First-principles data

compound, space group, theory, result
orthorhombic ZnSeO₄, "Pnma, no. 62", r²SCAN, pressure derivative of the band gap 24.9 meV/GPa; calculated V(dE_g/dV) -1.63 eV; calculated aV (lowest direct gap) -1.63 eV; bulk modulus (K) 65.4 GPa
hexagonal TeO₃, "P6₃22, no. 182", r²SCAN, pressure derivative of the band gap 47.7 meV/GPa; calculated V(dE_g/dV) -7.62 eV; calculated aV (lowest direct gap) -8.18 eV; bulk modulus (K) 160 GPa
tetragonal ZnMn₂F₆, "P4₂/mnm, no. 136", r2SCAN+U, pressure derivative of the band gap -13.9 meV/GPa; calculated V(dE_g/dV) 1.40 eV; calculated aV (lowest direct gap) 1.23 eV; logarithmic volume derivative of the magnetic moment 0.06; bulk modulus (K) 101 GPa
trigonal YAgSe₂, "P3m1, no. 156", r2SCAN+rVV10, pressure derivative of the band gap -40.8 meV/GPa; calculated V(dE_g/dV) 2.46 eV; calculated aV (lowest direct gap) -1.89 eV; bulk modulus (K) 60.3 GPa